Ag1 Cd8 Hg3 Se12 (space group P1); r²SCAN+rVV10; net magnetic moment 0.0 μB/atom
Pm-3m BaZrO3(100) on I-42d CdSnAs2(110), fit 4; r²SCAN+rVV10 with HSE06 band edges; valence offset (film less substrate) -1.94 eV; conduction offset (film less substrate) 2.54 eV
Ag1 Ba1 Se3 Y1 (space group P2$_1$/m); r²SCAN+rVV10; elastic constant (C46) -0.4 GPa
AuCu3-type NdPt$_3$; r²SCAN; states at Fermi level with spin-orbit coupling 0.69 per eV per atom
Ni3 Pd2 V2 (space group C2/m); r²SCAN; log moment slope with log volume 4.69; hydrostatic bulk modulus 210 GPa
Co3 O14 P4 Sr1 (space group P2$_1$/c); r²SCAN+U shifted to the HSE06 gap; refractive index at long wavelengths 1.69; electronic permittivity 2.86; refractive index at 589 nm 1.71; birefringence at long wavelengths 0.021; birefringence at 589 nm 0.023; Abbe number 65
tungsten phosphide (WP) (space group P$\bar{6}$m2); r²SCAN; lattice constant a 3.233 Å; lattice constant c 3.197 Å; density 12.33 g/cm³; mean distance to the nearest neighbour 2.457 Å; mean distance from P to its 6 nearest neighbours 2.457 Å; vs expt.: WP (MnP-type, Pnma): density = 12.3 g/cm³
Co2 Pt1 (space group I4/mmm); LDA; density of states within about 0.4 eV of the Fermi level 1.167 states/eV per atom; spin polarisation near the Fermi level -38.81 %; largest spin moment on one atom 1.677 μB
Cs3GaS3 (space group C2/m); r²SCAN+rVV10; band centre from the valence band top (filled shells, S 3p) -1.02 eV
N1 Pd1 Zr6 (space group P$\bar{1}$); r²SCAN; colour CIELAB (L*) 79; colour CIELAB (a*) 0.00; colour CIELAB (b*) 2; colour CIELAB (C*) 2
As5 La3 O12 (space group I$\bar{4}$3m); r²SCAN shifted to the HSE06 gap; onset of direct absorption at 10 per μm 4.61 eV; direct absorption at 589 nm 0.00 per μm; efficiency of an ideal solar cell 0.5 μm thick by direct absorption 0.0 %
CoAl(110) on B-ended AlB2(0001) (aluminium diboride structure); r²SCAN+rVV10; work of separation 3.60 J/m²; work of adhesion (at most twice the metal's surface energy) 3.60 J/m²; contact angle 70 degrees; spacing 1.83 Å
C22H18O8 (space group P-1); r²SCAN+rVV10; formation energy -0.4 eV/atom
Au1 Cr1 Te2 (space group R$\bar{3}$m); r²SCAN+SOC; orbital moments (spins along c, Cr) 0.048 μB
cubic AlAs(110) grown on monoclinic ZrS$_3$(001); r²SCAN+rVV10; work of separation 0.32 J/m²; shortest distance across 2.25 Å; interface dipole -0.47 eV
C$_{12}$H$_{12}$CdCl$_2$N$_2$ (space group C2/c); r²SCAN+rVV10; elastic constant (C46) 0.9 GPa